r2SCAN+rVV10 gives In$_{2}$Ta$_{3}$Se$_{6}$ [P-6m2] a DOS at E$_{F}$ with SOC of 0.32 per eV per atom.